DFT results

Task: estimate the r2SCAN meta-GGA result for NaSc30Se45 (space group C2/m).
Answer: magnetic moment per atom 0.0 μB per atom

Task: estimate the r2SCAN shifted to the HSE06 gap result for Dy₃CuSnSe₇ (space group P6₃).
Answer: long-wavelength refractive index 2.83, ion-clamped dielectric constant 7.99, RI at 589 nm 3.21, double refraction at long wavelengths 0.001, birefringence at 589 nm 0.080 and photon energy at which the direct absorption coefficient reaches 1 μm⁻¹ 2.18 eV

Q: What does r2SCAN with HSE06's shift give for amorphous Si52Ge33Sr15 oxide (remark: a learned potential made the glass)?
A: The calculated Tauc optical gap is 5.387 eV and the refractive index at a wavelength of 633 nm is 1.570.

Q: What does r2SCAN+SOC give for hole carriers in Cd₂P₃Cl (space group C2/c)?
A: The thermopower S with 1e+18 carriers/cm³ at 600 K is 589 μV K⁻¹, the thermopower S with 1e+19 carriers/cm³ at 600 K is 392 μV K⁻¹, the thermopower S with 1e+20 carriers/cm³ at 600 K is 209 μV K⁻¹ and the thermopower S with 1e+21 carriers/cm³ at 600 K is 84 μV K⁻¹.

Task: estimate the the study of a defect (r2SCAN+rVV10, against HSE06's band edges) result for interstitial H in MgCd4Se5 (space group I-4).
Answer: mid-gap defect formation energy in the most favourable chemical-potential limit 1.48 eV

Task: estimate the DFT (PBEsol) result for Ti₂MoSn (space group P4/mmm).
Answer: near-Fermi-level density of states (DOS, window half-width ≈ 0.2 eV) 0.603 states/eV per atom, average Fermi velocity 3.157 10⁵ m/s, isotropic shear modulus μ (Hill approximation) 64.40 GPa, isotropic Young's modulus in the Voigt–Reuss–Hill (VRH) scheme 169.2 GPa, C11 226.0 GPa and C12 123.5 GPa

Task: estimate the DFT (PBEsol) result for PuSb (space group P4/mmm) (remark: without LO-TO splitting).
Answer: highest-frequency Γ mode without LO–TO splitting 138 cm⁻¹

Q: What does r2SCAN meta-GGA give for LiCa₂Si (space group Fm-3m)?
A: The volume per atom is 24 A^3/atom.

Task: estimate the r2SCAN+rVV10 result for SrGeBr₄ (space group C2).
Answer: energy above the convex hull 39 meV/atom, crystal binding energy relative to isolated atoms 3.44 eV/atom and crystal density 3.97 g cm⁻³

Task: estimate the r2SCAN meta-GGA result for NdCr₂Si₂ (space group I4/mmm).
Answer: mean Nd Bader volume 19.4 Å^3, mean Cr Bader volume 13.9 Å^3 and mean Si Bader volume 21.3 Å^3

Q: What does r2SCAN meta-GGA give for ScPtIn (space group P-62m)?
A: The formation energy from the elements is -1.0 eV/atom.

Task: estimate the r2SCAN+U result for Ca₂Fe₃Sb(PO₄)₆ (space group R3).
Answer: C11 176 GPa, C12 55.4 GPa, C13 79.7 GPa, C33 198 GPa, C44 55.0 GPa and C14 -2.9 GPa